Calculations on tetragonal Al₃Co₄V in No. 123 with WC yield a net magnetization of 0.3 μ_B/atom. Calculations on Sr on Zn's site in Sr2ZnN2 in I4/mmm with r2SCAN with HSE06 band edges yield a zero-phonon line energy E_ZPL for capture of an electron by the defect with charge +1 of 1.12 eV, a relaxation energy for electron capture in charge state +1 of 0.39 eV, a mean phonon energy Eph for capture of an electron by the +1 charge state of 48 meV, a lower-bound Huang-Rhys factor for capture of an electron by the defect with charge +1 of 8.1, a classical electron capture barrier for charge state +1 of 0.34 eV and a free-to-bound emission peak (radiative electron capture, initial q = +1) of 0.73 eV. Calculations on monoclinic Ge₄S₄SeSn₂Te in No. 8 (-1% biaxial strain in the (001) plane) with PET-MAD-S 1.6 (machine-learned potential) (remark: doubtful: it relaxed to a cell whose proportions differ from the given one's by over 8%) yield a frequency of the lowest Γ-point optical mode (negative values denote imaginary frequencies) of 46.05 cm⁻¹. Calculations on rhombohedral In₄SSeTe₂ in No. 160 with rVV10 yield a B0 of 28 GPa. With r2SCAN+rVV10, we obtain for a (001) slab of monoclinic N₂Se₂Sn in No. 12 (top layer Se, then Sn, from the bulk band edges) a surface electron affinity (EA) of 5.3 eV. Calculations on tetragonal Br₂LaO₂Pu in No. 99 with r2SCAN+rVV10 yield an energy above the convex hull of 4 meV per atom, a crystal binding energy relative to isolated atoms of 5.89 eV atom⁻¹, a D_calc of 7.69 g/cm3 and a formation energy with SOC of -3.109 eV atom⁻¹. With r2SCAN+rVV10 with HSE06 band edges, we obtain for F on O's site in TeO2 in C2/c (remark: further charges may be stable) an E_ZPL (hole capture, initial charge -1) of 2.42 eV, a relaxation energy E_rel (hole capture, initial charge -1) of 0.85 eV, a mean phonon energy ħω for hole capture at q = -1 of 39 meV, a classical barrier height Eb for nonradiative h⁺ capture at q = -1 of 0.73 eV, a luminescence band maximum for radiative capture of a hole by the defect with charge -1 of 1.57 eV and a full width at half maximum of the emission band at 300 K for hole capture at charge -1 of 0.54 eV. With r2SCAN+U, we obtain for trigonal CrKO₈S₂ in No. 147 an average K vibrational frequency ωav of 101 cm⁻¹, an average Cr vibrational frequency ωav of 315 cm⁻¹, an average S vibrational frequency ωav of 689 cm⁻¹ and an average O vibrational frequency ωav of 521 cm⁻¹. Calculations on monoclinic AgGe₂Sr in No. 11 with r2SCAN yield an Ag 4d PDOS per atom integrated over occupied states of 9.8, an occupied Ag 4d band center relative to the Fermi level of -5.31 eV, a Ge 4s PDOS per atom integrated over occupied states of 1.5, an occupied Ge 4s band center relative to the Fermi level of -8.71 eV, a Ge 4p PDOS per atom integrated over occupied states of 3.3 and an occupied Ge 4p band center relative to the Fermi level of -2.94 eV. Calculations on a TiAlN₂(001) (P4/mmm) [rock salt (100)]/HgCdTe₂(001) (P4̄m2) [zincblende (100)] junction with r2SCAN+rVV10 yield a closest atomic contact across the interface of 2.76 angstrom and an interfacial dipole of -2.63 eV. With HSEsol, we obtain for Nb3V2Cr in Cmmm a frequency of the lowest Γ-point optical mode (negative values denote imaginary frequencies) of 117.3 cm⁻¹. Calculations on antiperovskite Ca₃NSb with r2SCAN yield a ΔEf of -1.3 eV atom⁻¹.